DFT results

| crystal | symmetry | functional | result | experiment |
|---|---|---|---|---|
| VSe3 | No. 11 | r2SCAN+rVV10 | E_hull 66 meV/atom; cohesive energy per atom 3.84 eV/atom; density of states at the Fermi level 0.36 per eV per atom; γ_band 3.40 mJ/(mol K²); calculated density 5.92 g/cm^3 | - |
| Au3In | I4/mmm | DFT (r2SCAN) | E_hull 9 meV/atom; cohesive energy per atom 3.30 eV/atom; density of states at the Fermi level 0.29 per eV per atom; γ_band 2.68 mJ/(mol K²); calculated density 15.95 g/cm^3; SOC-corrected formation energy -0.132 eV/atom | - |
| YRh2B | P6222 | DFT (r2SCAN) | E_hull 44 meV/atom; cohesive energy per atom 6.07 eV/atom; density of states at the Fermi level 0.50 per eV per atom; γ_band 4.72 mJ/(mol K²); calculated density 8.23 g/cm^3 | - |
| Cu2TiTe3 | No. 11 | PBEsol+DMFT | Sommerfeld coefficient γ 2.376 mJ/(mol K²) | - |
| Ti3Pt2PdGa2Al | No. 38 | PBEsol+DMFT | Sommerfeld coefficient γ 12.924 mJ/(mol K²) | - |
| RbDy2CuSe4 | No. 63 | r2SCAN+rVV10 | CV at 50 K 86.4 J/(mol K); CV at 100 K 152.0 J/(mol K); CV at 200 K 185.6 J/(mol K); CV at 298 K 192.8 J/(mol K); CV at 600 K 197.6 J/(mol K); CV at 1000 K 199.2 J/(mol K) | - |
| Sn(SO4)2·2H2O | No. 14 | r2SCAN+rVV10 | phonon entropy Sph(50 K) 22 J/(mol K); phonon entropy Sph(100 K) 70 J/(mol K); phonon entropy Sph(200 K) 162 J/(mol K); phonon entropy Sph(298 K) 243 J/(mol K); phonon entropy Sph(600 K) 437 J/(mol K); phonon entropy Sph(1000 K) 614 J/(mol K) | - |
| SrO2 | C2/c | DFT (r2SCAN) | average linear CTE at room temperature 6.245 ppm/°C; average Grüneisen parameter at room temperature 0.529; heat capacity Cp at room temperature 62.64 J/(mol K); S(298.15 K) 75.33 J/(mol K) | SrO2 (I4/mmm): heat capacity 16.5 cal/(mol K) (298.15 K), standard entropy 59 J/(mol K) (298 K) |
| KIrSi | P4/nmm | r2SCAN+rVV10 | E_hull 4 meV/atom; cohesive energy per atom 4.92 eV/atom; density of states at the Fermi level 0.13 per eV per atom; γ_band 0.93 mJ/(mol K²); calculated density 6.23 g/cm^3; SOC-corrected formation energy -0.453 eV/atom | - |
| CaCu3Ga2 | No. 63 | DFT (r2SCAN) | E_hull 45 meV/atom; cohesive energy per atom 3.50 eV/atom; density of states at the Fermi level 0.34 per eV per atom; γ_band 4.86 mJ/(mol K²); calculated density 6.15 g/cm^3 | - |
| PdGa5 | No. 140 | DFT (r2SCAN) | phonon entropy Sph(50 K) 37.2 J/(mol K); phonon entropy Sph(100 K) 99.6 J/(mol K); phonon entropy Sph(200 K) 188.4 J/(mol K); phonon entropy Sph(298 K) 245.4 J/(mol K); phonon entropy Sph(600 K) 348.0 J/(mol K); phonon entropy Sph(1000 K) 424.2 J/(mol K) | - |
| V3Al2C2N3 | No. 160 | PBEsol+DMFT | Sommerfeld coefficient γ 15.44 mJ/(mol K²) | - |